At the MACE-MPA-0 (machine-learned potential) level, Ag$_2$YAsO$_4$ (space group P2/m) shows a unit cell volume of 113.7 Å³, a number of formula units Z of 1 and a volume per atom of 14.21 Å³.
According to PBEsol, Rb$_2$PtTe$_2$ (space group Immm) has a unit cell volume (Z = 2) of 341.3 Å³.
According to SevenNet-0 (machine-learned potential), CsBrF$_2$ (space group Pnnm) (remark: doubtful: it relaxed to a cell whose proportions differ from the given one's by over 8%) has a unit cell volume of 233.6 Å³ and a number of atoms in the cell of 8.
At the r²SCAN level, In$_4$GaP$_4$Bi (space group R3m) shows a unit cell volume (hexagonal axes) of 805.5 Å³, a number of atoms in the cell of 30 and a volume per atom of 26.85 Å³.
According to PBEsol, Mg2YAu2 (space group I4/mmm) has a unit cell volume (Z = 2) of 209.3 Å³ and a volume per atom of 20.93 Å³.
At the r²SCAN level, HfZr$_2$Cu$_4$Si$_4$ (space group Immm) shows a unit cell volume of 324.3 Å³ and a number of atoms in the cell of 22.
At the PBE+D3(BJ) level, copper(II) chloride (CuCl$_2$) (space group Fm-3m) shows a unit cell volume (Z = 4) of 225.7 Å³ and a volume per atom of 18.81 Å³.
According to r2SCAN+rVV10, Be$_2$SnF$_6$ (space group Cmmm) has a unit cell volume of 211.1 Å³ and a number of formula units Z of 2.
According to HSE06, AlB$_2$SbAs$_2$ (space group Cm) (remark: doubtful: it relaxed to a cell whose proportions differ from the given one's by over 8%) has a unit cell volume of 214.5 Å³ and a number of atoms in the cell of 12.
At the HSE06 level, In3PAsSb (space group C2221) shows a unit cell volume (24 atoms) of 707.7 Å³.
At the rev-vdW-DF2 level, Ti$_2$Pt$_3$S$_3$Se$_7$ (space group P3m1) shows a unit cell volume of 309.8 Å³, a number of formula units Z of 1 and a volume per atom of 20.66 Å³.
According to r2SCAN+rVV10, Sc2CS (space group P63/mmc) has a unit cell volume (Z = 2) of 121.9 Å³ and a volume per atom of 15.24 Å³.
At the optB86b-vdW level, MgNi$_2$AsP (space group Fmm2) shows a unit cell volume of 289.5 Å³ and a number of formula units Z of 4.
According to PBEsol, CdHgSTe (space group P3m1) has a unit cell volume (4 atoms) of 118.8 Å³.
At the LDA level, CsLi2AsBr6 (space group R-3) shows a unit cell volume (hexagonal axes) of 935.2 Å³ and a number of formula units Z of 3.
At the SevenNet-l3i5 (machine-learned potential) level, CaF2 (space group P42/mnm) shows a unit cell volume of 98.34 Å³ and a number of formula units Z of 2.